Calculated properties

When SrAg2PdF6 (P21/c) is calculated with r2SCAN, the elastic tensor component C11 is 93.8 GPa, the elastic tensor component C12 is 41.4 GPa, the elastic tensor component C13 is 51.6 GPa, the elastic tensor component C22 is 55.0 GPa, the elastic tensor component C23 is 34.0 GPa and the elastic tensor component C33 is 74.2 GPa.

We ran r2SCAN+DMFT at 600 K, paramagnetic on Ti4VO5 (C2/m) (double counting: following, bands: r2scan, kelvin: 600) and found that its paramagnetic DMFT band gap is 0.0 eV, its long-time μ_loc (DMFT) is 1.04 μB and its instantaneous on-site magnetic moment m_inst (DMFT) is 1.93 μB.